DFT results

## Tl2O [P-3m1]
HSE06 hybrid DFT results
assured hole complexity factor calculated with the HSE06 hybrid functional: 19.9
assured valence-band density of states effective mass at the HSE06 level: 1.81 m_e
electron Fermi-surface complexity factor calculated with the HSE06 hybrid functional: 8.4
smallest principal electron effective mass (HSE06): 0.17 m_e
effective mass m* of electrons along the axis of largest mass from the HSE06 hybrid functional: 0.41 m_e
HSE06 minimum direct CB1–CB2 splitting near the CBM: 2.3 eV